Compound & Symmetry & Method & Remark & Formation enthalpy [eV/atom] & expt. \\
\hline
KIn(TeO$_{3}$)$_{2}$ & Pnma & LDA & - & -1.60 & - \\
Hf2Al3 & Fdd2 & r2SCAN & - & -0.48 & - \\
HfPtSn & F$\bar{4}$3m & LAK & - & -1.00 & - \\
PrNiC$_{2}$ & Amm2 & r2SCAN & - & -0.33 & - \\
Ni$_{6}$OF$_{11}$ & Cm & r2SCAN+U & - & -2.15 & - \\
Sc$_{2}$HfIn$_{3}$ & P4/mmm & r2SCAN+SOC & - & -0.45 & - \\
Sc$_{2}$InS$_{4}$ & Fd$\bar{3}$m & r2SCAN & - & -1.71 & - \\
Na$_{3}$Ca$_{2}$PaTe$_{6}$ & C2/m & r2SCAN+rVV10 & - & -1.40 & - \\
Cs$_{2}$HgGeSe$_{4}$ & I$\bar{4}$ & SOGGA11 & doubtful: it relaxed to a cell whose proportions differ from the given one's by over 8% & -0.61 & - \\
Sr$_{2}$HgIrO$_{6}$ & R$\bar{3}$ & r2SCAN & - & -1.69 & - \\
Sc$_{3}$Ag$_{4}$Si$_{4}$ & Immm & r2SCAN & - & -0.32 & - \\
Ti$_{4}$Cr & I4/m & r2SCAN+rVV10 & - & 0.08 & - \\
Sn$_{2}$Mo$_{2}$CGe$_{3}$ & Pmm2 & PET-OMat-S (machine-learned potential) & - & 0.63 & - \\
V$_{4}$AlSiC$_{2}$ & P$\bar{6}$m2 & r2SCAN & - & -0.59 & - \\
Rb$_{4}$NaLu$_{3}$Ta$_{2}$O$_{12}$ & P2$_{1}$ & r2SCANh & - & -2.95 & - \\
InSb$_{2}$Se$_{4}$ & R$\bar{3}$m & r2SCAN+rVV10 & - & -0.33 & - \\
CdZn6Se7 & R3m & PET-OMat-S (machine-learned potential) & - & -0.69 & - \\
Ca$_{3}$AsN & Pnma & r2SCAN+rVV10 & - & -1.33 & - \\
Mg$_{12}$TeS$_{11}$ & P2$_{1}$/m & r2SCAN & - & -1.59 & - \\
Y$_{2}$AlTe & Cmcm & r2SCAN+rVV10 & - & -1.07 & - \\
Zn5STe4 & R3m & LDA & - & -0.48 & - \\
nickelphosphide (Ni$_{3}$P) & - & r2SCANh & - & -0.45 & formation enthalpy -202.5 kJ/mol (Fe3P type, from red phosphorus) \\
Y$_{2}$ZrNiCu$_{2}$Al$_{3}$ & Amm2 & r2SCAN & - & -0.52 & - \\
ZnC$_{4}$O$_{4}$·2H$_{2}$O & C2/c & r2SCAN+rVV10 & - & -0.88 & - \\
Ba$_{2}$Pt$_{2}$Pd$_{2}$As$_{3}$ & I$\bar{4}$m2 & r2SCAN & - & -0.90 & - \\
HfZr$_{6}$Zn & Pm$\bar{3}$ & r2SCAN & - & 0.03 & - \\
YN$_{2}$ & Fm$\bar{3}$m & PBEsol & doubtful & 0.23 & - \\
CeY$_{2}$S$_{3}$ & Immm & r2SCAN & - & -2.29 & - \\
Lu2Mn3NiGe4 & C222 & HSE06 & doubtful & -0.49 & - \\
Si$_{3}$GeSn$_{2}$ & P3m1 & r2SCAN & - & 0.13 & - \\
K3P & P63/mmc & r2SCAN+rVV10 & - & -0.36 & - \\
ZrHfNbN3 & P3m1 & PBEsol & - & -1.67 & - \\